{"compound": "Cu2ZnBSe3Br", "space_group": "Pmn21", "method": "HSE06", "unit-cell volume [Å³]": 332.6, "number of atoms in the cell": 16}
{"compound": "lead metagermanate", "space_group": "R-3, No. 148", "method": "HSE06", "unit cell volume (hexagonal axes) [Å³]": 526.8, "number of atoms in the cell": 30}
{"compound": "Al2GeTe", "space_group": "I-42d", "method": "MACE-MPA-0 (machine-learned potential)", "unit-cell volume [Å³]": 434.3, "number of atoms in the cell": 16}
{"compound": "V2NbTa2C5", "space_group": "I4/mmm, No. 139", "method": "PET-OMat-S (machine-learned potential)", "cell volume (Z = 2) [Å³]": 210.7}
{"compound": "FeCoPt2", "space_group": "P4/mmm, No. 123", "method": "r²SCAN+rVV10", "unit cell volume (Z = 1) [Å³]": 53.92}
{"compound": "Al2SbP", "space_group": "R-3m, No. 166", "method": "MACE-MPA-0 (machine-learned potential)", "unit cell volume (hexagonal axes) [Å³]": 234.1, "number of formula units Z": 3}
{"compound": "Ba2SrMg", "space_group": "P4/mmm, No. 123", "method": "r2SCAN", "cell volume [Å³]": 209.3, "number of formula units Z": 1}
{"compound": "CdHgZn2S4", "space_group": "I-4, No. 82", "method": "Stillinger-Weber (force field)", "cell volume [Å³]": 356.5, "number of formula units Z": 2}
{"compound": "Ga3As2Sb", "space_group": "Imm2, No. 44", "method": "PBEsol", "unit cell volume (12 atoms) [Å³]": 294.3}
{"compound": "AuIn2", "space_group": "Fmm2", "method": "r2SCAN", "unit cell volume [Å³]": 1818, "number of atoms in the cell": 72, "volume per atom [Å³]": 25.25}
{"compound": "Ag2PdO2", "space_group": "Immm", "method": "LAK", "cell volume [Å³]": 146.7, "number of formula units Z": 2, "volume per atom [Å³]": 14.67}
{"compound": "Au6Ag2Zn3", "space_group": "C2/m, No. 12", "method": "PET-OMat-S (machine-learned potential)", "unit cell volume (22 atoms) [Å³]": 375.0, "volume per atom [Å³]": 17.05}